Calculated properties

Calculations on RbCaSbCl6 (space group P312, no. 149) with B3PW91 yield a computed band gap of 4.9 eV. Calculations on interstitial Mg in Mg4Sb2O9 (space group P-3c1) (in the growth that favours it most) with r²SCAN with HSE06 band edges (remark: further charges may be stable) yield a formation energy with Fermi level at valence band top (charge +2) of -3.87 eV. Calculations on MgZrIn2 (space group P4/mmm, no. 123) with r2SCAN yield a bulk modulus of 80 GPa. With r²SCAN+rVV10, we obtain for CdS (space group P42/mnm, no. 136) a mean phonon frequency (Cd) of 99 cm-1 and a mean phonon frequency (S) of 245 cm-1. Calculations on Ba2Pd5P (space group I4mm, no. 107) with r2SCAN yield a states at the Fermi level per eV per atom of its element (Ba 5d) of 0.099, a states at the Fermi level per eV per atom of its element (Pd 4d) of 0.20 and a states at the Fermi level per eV per atom of its element (P 3p) of 0.38. With r²SCAN shifted to the HSE06 gap, we obtain for Hg2MoO3(SeO3) (space group Pbcm) a refractive index at long wavelengths of 2.29, an electronic permittivity of 5.24, a refractive index at 589 nm of 2.43, a birefringence at long wavelengths of 0.197, a birefringence at 589 nm of 0.293 and a Abbe number of 10. Calculations on a vacancy of Ga next to a vacancy of O in β-Ga2O3 (space group C2/m) with HSE06 (remark: v_Ga–v_O can rearrange into a lower defect; shallow levels aren't counted) yield a lowest stable charge of -1 e. Calculations on La6RuRh2Pd (space group R3) with r2SCAN yield an interband ε2 (0.5 eV) of 46, an interband ε2 (0.75 eV) of 33, an interband ε2 (1 eV) of 31, an interband ε2 (1.25 eV) of 29, an interband ε2 (1.5 eV) of 25 and an interband ε2 (2 eV) of 19. Calculations on SrCaZnSb2 (space group Cmc21, no. 36) with r²SCAN+rVV10 (remark: without LO-TO splitting) yield a top optical phonon of 243 cm-1. With r²SCAN with HSE06 band edges, we obtain for the V_F defect in Ag2TiF6 (space group P42/mnm, no. 136) (Wyckoff position 4f (0.25, 0.25, 0), growth conditions most favorable for the defect) a formation energy with Fermi level at valence band top (charge +1) of -0.65 eV and a formation energy with Fermi level at valence band top (charge -1) of 5.46 eV. Calculations on La2Os2Cl (space group P63/mmc, no. 194) with r²SCAN+rVV10 yield a mean Bader basin volume (La) of 23.7 Å³, a mean Bader basin volume (Os) of 24.9 Å³ and a mean Bader basin volume (Cl) of 32.2 Å³. Calculations on PtCd (space group P4/mmm) with r2SCAN yield a density of 15.00 g/cm³, a cohesive energy of 3.78 eV/atom and a states at Fermi level of 0.255 per eV per atom. Calculations on Re substituting for Bi in MgBi2O6 (space group P42/mnm) (1 in 8) with GAM (remark: doubtful: it includes the strain energy of another functional's geometry) yield a substitution energy of -2.8 eV. Calculations on La2GeI2 (space group R-3m, no. 166) with HSE06 with spin–orbit coupling yield a undoped carriers of each sign (300 K) of 4.3e+14 per cm³, a undoped carriers of each sign (600 K) of 5.3e+17 per cm³ and a undoped carriers of each sign (900 K) of 7.7e+18 per cm³. With r2SCAN, we obtain for a neutral Hf vacancy in HfTi3C2N2 (space group Pmmm) (32-atom cell) a density of states within about 0.4 eV of the Fermi level of 0.252 states/eV per atom. Calculations on electrons in the conduction band of cubic BaTiO3 (space group Pm-3m, no. 221) with HSE06 with spin–orbit coupling yield a highest power factor over relaxation time (300 K) of 26 ×10¹⁰ W/(m K² s), a highest power factor over relaxation time (600 K) of 68 ×10¹⁰ W/(m K² s) and a highest power factor over relaxation time (900 K) of 110 ×10¹⁰ W/(m K² s). With r2SCAN, we obtain for Mg2SeTe (space group P4/mmm, no. 123) a volume of 24 Å³/atom. Calculations on the Zn_Zr (q = 0) defect (13-fold site) in Zr6FeZn (space group C2/m, no. 12) (supercell of 32 atoms) with PBEsol yield a density of states within about 0.4 eV of the Fermi level of 0.973 states/eV per atom, a spin polarisation near the Fermi level of 0.87 %, a net spin moment of the cell of 1.446 μB and a largest spin moment on one atom of 0.698 μB. With r2SCAN, we obtain for EuCuTeF (102) (space group P4/nmm, no. 129) (outermost layer CuF, subsurface Te) a surface energy of 0.4 J/m2. With HSE06, we obtain for Rb4N2Cl3 (space group C2/c, no. 15) a sizes of the largest moments within atomic spheres (N) of 0.15 μB. Calculations on holes in Cd5SeS4 (space group R3m) with HSE06 with spin–orbit coupling yield a highest power factor over relaxation time (300 K) of 2.6 ×10¹⁰ W/(m K² s), a highest power factor over relaxation time (600 K) of 7.1 ×10¹⁰ W/(m K² s) and a highest power factor over relaxation time (900 K) of 13 ×10¹⁰ W/(m K² s). Calculations on Ti3Ir2PdGaAl2 (space group Amm2, no. 38) with r2SCAN yield a volume of 15 Å³/atom. With SevenNet-l3i5 (machine-learned potential), we obtain for KPbF3 (space group Pm-3m) an energy of formation of -2.5 eV/atom. Calculations on Ag4Au5 (space group I4/mmm, no. 139) with r2SCAN yield an absorption of a small sphere in water (400 to 700 nm) of 39 μm²/μm³ and an absorption of a small sphere in water (700 to 1350 nm) of 0.73 μm²/μm³. With HSE06, we obtain for Sr2CoN2 (space group C2/m) a computed least direct gap of 1.89 eV. With r2SCAN, we obtain for non-crystalline Fe0.79B0.14W0.07 (remark: a learned potential made the glass) a density of 8.61 g/cm³. Calculations on La2Pd6AuB (space group C2/m, no. 12) with r2SCAN yield a volume of 19 Å³/atom. With r2SCAN, we obtain for BaMg2Sn2O7 (space group I4/mmm, no. 139) a mean Bader charge (Ba) of 1.59 e, a mean Bader charge (Mg) of 1.75 e, a mean Bader charge (Sn) of 2.58 e and a mean Bader charge (O) of -1.46 e. With r2SCAN, we obtain for a neutral O interstitial in BeLa3CrS7 (space group P63) (24-atom cell, from the pure elements) (remark: not the ground state) a defect formation energy of -1.0 eV. Calculations on LiBiZnF6 (space group P-31c, no. 163) with r2SCAN yield an electron mass (in the ab plane) of 0.73 m_e and an electron mass (along c) of 0.84 m_e. With r2SCAN, we obtain for LaCoSi (space group P21/c, no. 14) a bulk modulus of 76 GPa. With MACE-MPA-0 (machine-learned potential), we obtain for Cd3Zn3S4Se2 (space group P3m1, no. 156) a bulk modulus of 54 GPa.